Calculated properties

Q: What does DFT-HSE06 give for orthorhombic Ba$_{6}$Zn$_{2}$HgIn$_{3}$ (Immm)?
A: The unit cell volume (24 atoms) is 902.6 Å³ and the volume per atom is 37.61 Å³.

Q: What does DFT-r2SCAN give for OsAl (Pm-3m)?
A: The volume of the unit cell (Z = 1) is 26.88 Å³.

Q: What does DFT-PBEsol give for VFe2Cd (Fm-3m) (remark: doubtful)?
A: The unit cell volume is 205.1 Å³ and the number of formula units Z is 4.

Q: What does PET-MAD-S 1.6 (machine-learned potential) give for monoclinic Hf$_{5}$TiC$_{2}$N$_{4}$ (C2/m)?
A: The volume of the conventional unit cell is 278.7 Å³ and the number of formula units Z is 2.

Q: What does r²SCAN+rVV10 give for orthorhombic platinum digermanide (Pnnm)?
A: The unit cell volume (Z = 2) is 104.9 Å³.

Task: estimate the r²SCAN+D3(BJ) result for monoclinic SrCaBi$_{4}$O$_{8}$ (Cm).
Answer: volume of the conventional unit cell 486.2 Å³ and number of formula units Z 2

Task: estimate the DFT-r2SCAN result for hexagonal Ba$_{2}$H$_{3}$NSe$_{6}$ (P$\bar{6}$2m).
Answer: unit cell volume 296.0 Å³ and number of formula units Z 1

Task: estimate the DFT-r2SCAN result for CsZn2I5 (C2, #5).
Answer: unit-cell volume (16 atoms) 683.7 Å³ and volume per atom 42.73 Å³

Task: estimate the r²SCAN+rVV10 result for orthorhombic potassium tin trichloride (P2$_{1}$2$_{1}$2$_{1}$).
Answer: unit cell volume (Z = 4) 567.2 Å³ and volume per atom 28.36 Å³

Q: What does DFT-r2SCAN give for tetragonal CaNi$_{2}$In$_{2}$ (P4/nmm)?
A: The unit cell volume (10 atoms) is 199.5 Å³.

Task: estimate the r²SCAN+rVV10 result for monoclinic Sr$_{2}$LaO$_{3}$ (C2/m).
Answer: unit cell volume (48 atoms) 812.6 Å³

Task: estimate the DFT-r2SCAN result for Zr2Ti2MoCu (P4/mmm).
Answer: unit cell volume 106.4 Å³ and number of atoms in the cell 6

Q: What does DFT-r2SCAN give for orthorhombic Fe$_{2}$Pd$_{3}$Pt$_{3}$ (Pmmm)?
A: The volume of the conventional unit cell (Z = 1) is 116.3 Å³.

Q: What does DFT (LDA) give for Heusler MnCo$_{2}$Sb (Fm$\bar{3}$m)?
A: The volume of the conventional unit cell is 201.1 Å³ and the number of formula units Z is 4.

Q: What does DFT-PBEsol give for Cs3Rb2AgSb2 (R-3m)?
A: The unit cell volume (hexagonal axes, 24 atoms) is 1007 Å³.

Task: estimate the DFT-r2SCAN result for orthorhombic Ti$_{3}$AgAu$_{2}$Al$_{3}$ (Cmcm).
Answer: cell volume (36 atoms) 591.8 Å³ and volume per atom 16.44 Å³

Task: estimate the DFT (LDA) result for rhombohedral RbAgBr$_{2}$ (R$\bar{3}$m).
Answer: unit cell volume (hexagonal axes) 333.0 Å³ and number of formula units Z 3

Task: estimate the PET-OMAD-S (machine-learned potential) result for monoclinic ordered Mg$_{0.75}$Zn$_{0.25}$O (Cm).
Answer: unit cell volume 190.2 Å³ and number of atoms in the cell 16

Task: estimate the DFT (LDA) result for Ba2RuSnO6 (Fm-3m).
Answer: volume of the unit cell (40 atoms) 519.0 Å³

Task: estimate the PET-OMAD-S+D3(BJ) (machine-learned potential) result for monoclinic C$_{6}$H$_{5}$NO$_{3}$ (P2$_{1}$/m).
Answer: unit cell volume (Z = 2) 288.8 Å³

Q: What does optB88-vdW give for B2NAs (P-6m2)?
A: The volume of the unit cell is 54.43 Å³ and the number of atoms in the cell is 4.

Q: What does DFT-r2SCAN give for MoSBr (F-43m)?
A: The unit cell volume (Z = 16) is 1008 Å³ and the volume per atom is 21.00 Å³.

Task: estimate the DFT-r2SCAN result for Sr2NiWO6 (I4/m).
Answer: unit-cell volume (20 atoms) 245.5 Å³ and volume per atom 12.28 Å³

Q: What does rigid-ion Morse (force field) give for orthorhombic strontium zirconium trioxide (Cmcm)?
A: The unit cell volume is 563.0 Å³ and the number of atoms in the cell is 40.